Cr4Sn (I4/m) by PET-OMat-S (machine-learned potential) -> elastic stiffness c44 82.97 GPa, Poisson's ratio (Voigt–Reuss–Hill average) 0.337, longitudinal wave velocity of the polycrystalline aggregate 6.023 km s⁻¹, v_t (polycrystal) 2.985 km s⁻¹, Debye temperature derived from elastic moduli 422.6 K
potassium magnesium hydride (Pm-3m) by HSE06 -> computed minimum direct band gap 5.86 eV, computed band gap with SOC 3.56 eV
TaNb6W (Amm2) by r²SCAN -> 5d-projected electron count per Ta site in the occupied bands 3.9, occupied Ta 5d band center relative to the Fermi level -1.71 eV, 4d-projected electron count per Nb site in the occupied bands 4.3, occupied Nb 4d band center relative to the Fermi level -1.73 eV, 5d-projected electron count per W site in the occupied bands 4.9, occupied W 5d band center relative to the Fermi level -1.87 eV
HfNi2Zn (Fm-3m) by r²SCAN -> modulus of rigidity (G) 52.2 GPa, Young's modulus (Y) 142 GPa, Poisson ratio 0.36, crystal density 11.1 g/cm³, K 170 GPa, elastic anisotropy index Aᵁ 1.1